HSE06 predicts that Cd₆S₂Se₃Te (P31m) has a calculated minimum vertical band gap of 1.713 eV and a hole effective mass mh* harmonically averaged over directions of 0.320 m₀.
r²SCAN predicts that FeB-type manganese monoboride (-1% (100) biaxial strain) has a lowest optical phonon frequency at Γ (imaginary shown as negative) of 256.1 cm^-1.